Computed values

According to r²SCAN, Sm₂ZnS₂O₁₄Te₂ (space group P1̄, triclinic) (remark: without LO-TO splitting) has a highest optical phonon frequency at Γ of 1168 cm^-1.
At the PET-OMat-S (machine-learned potential) level, Ag₃La₂Ba (space group P4/mmm, tetragonal) (remark: without LO-TO splitting) shows a highest optical phonon frequency at Γ of 95 cm^-1.